Formula	Symmetry	Method	Result
trigonal Eu2F2S	#164	DFT (r2SCAN)	in-plane (ab) hole effective mass 21 mₑ
monoclinic BaIn2O10Si3	#11	DFT (r2SCAN)	hole mass along the b-axis 2.8 mₑ; valence-band hole effective mass at an angle of 7° to the reciprocal axis c* 11 mₑ; valence-band hole effective mass at an angle of 7° to a 18 mₑ
trigonal Br6CsHgTl	#149	r2SCAN+rVV10	in-plane (ab) hole effective mass 4.9 mₑ; hole mass parallel to the c-axis 31 mₑ
MnCr2V3(PO4)6	P1	r2SCAN+U	hole effective mass at 7° from [011] 27 mₑ; effective hole mass along a direction tilted 9° from the normal to the b–c plane 38 mₑ